Calculated properties

We ran DFT (r2SCAN) on V6MoFe in Pm-3 and found that its unit cell volume is 105.5 Å³, its number of formula units Z is 1 and its volume per atom is 13.19 Å³.

We ran DFT (PBEsol) on Cd5OTe4 in I-4m2 and found that its volume of the conventional unit cell is 583.9 Å³ and its number of atoms in the cell is 20.

When GaN2Sc in P3m1 is calculated with DFT (r2SCAN), the unit cell volume is 46.80 Å³ and the number of formula units Z is 1.

When K3Ni2P2 in C2/m is calculated with DFT (PBEsol), the conventional cell volume (Z = 2) is 325.8 Å³.

When MgMn6O20Sr8 in P1 is calculated with r²SCAN+U, the conventional cell volume is 456.4 Å³ and the number of atoms in the cell is 35.

We ran DFT (PBEsol) on Au4Br8Li3Na in R-3m and found that its conventional cell volume (hexagonal axes) is 1328 Å³ and its number of formula units Z is 3.

We ran DFT (PBE) on AlN4Ti3 in Pm-3m and found that its unit cell volume (8 atoms) is 75.20 Å³.

When Bi2Pb3S6 in Cmcm is calculated with revPBE+D3, the volume of the unit cell (Z = 4) is 1109 Å³ and the volume per atom is 25.21 Å³.

We ran DFT (r2SCAN) on O5Ru2Y in Pnma and found that its volume of the unit cell (32 atoms) is 354.6 Å³ and its volume per atom is 11.08 Å³.

When CsTe3TmZn in Cmcm is calculated with B3LYP, the conventional cell volume (Z = 4) is 935.8 Å³ and the volume per atom is 38.99 Å³.

When Ba2Ge3Li in Fddd is calculated with DFT (r2SCAN), the unit cell volume is 2694 Å³ and the number of formula units Z is 16.

When high-temperature tetragonal niobium oxyphosphate is calculated with r²SCAN+rVV10, the unit cell volume is 167.7 Å³ and the number of formula units Z is 2.

When CoNiRe4Sn6 in Immm is calculated with SevenNet-0 (machine-learned potential), the cell volume V is 479.4 Å³ and the number of formula units Z is 2.

When Ag3Ge in Pm-3m is calculated with vdW-DF3-opt2, the cell volume (Z = 1) is 69.52 Å³ and the volume per atom is 17.38 Å³.

We ran DFT (PBEsol) on FeNb5 in P4/mmm and found that its unit cell volume (Z = 1) is 97.84 Å³ and its volume per atom is 16.31 Å³.

When nickel trialuminide (NiAl3) in P-6m2 is calculated with EAM (force field) (remark: doubtful: it relaxed to a cell whose proportions differ from the given one's by over 8%), the cell volume V is 61.46 Å³ and the number of formula units Z is 1.